r²SCAN gives La2SiO4 (space group R-3m, rhombohedral) a theoretical band gap of 1.6 eV.
GGA-PBEsol predicts that NbNi2 (space group Cmcm) has a lowest optical phonon at the zone centre (negative if imaginary) of 64.28 cm⁻¹, an electron-phonon coupling constant λ of 0.386 and an electrons' mean free path at 300 K of 6.087 nm.
r²SCAN gives HfSn4Se10 (space group P-3m1, trigonal) a hole mass (harmonic mean over directions) of 0.309 m_e.
r2SCAN+rVV10 gives C8H8Br2 (space group P2_1/c, monoclinic) a mean phonon frequency (C) of 824 cm-1, a mean phonon frequency (H) of 1630 cm-1 and a mean phonon frequency (Br) of 119 cm-1.
HSE gives CrZrSbO6 (space group P4_2nm, tetragonal) a largest atomic moment of 2.47 μB, a magnetisation of 0.00 T and a lead of parallel spins over the best other order of -2 meV per magnetic atom.
r²SCAN gives Ba2SrGe6 (space group Immm, orthorhombic) an elastic constant (C44) of 24.1 GPa, an elastic constant (C55) of 7.8 GPa and an elastic constant (C66) of 17.3 GPa.
r²SCAN gives AgCO2N3 (space group Pbcm) a volume of 14 Å³ per atom.
r²SCAN gives Sc2Ti2N3 (space group C2/m, monoclinic) a reflectance (450 nm) of 43 %, a reflectance (550 nm) of 48 %, a reflectance (633 nm) of 44 % and a reflectance (650 nm) of 43 %.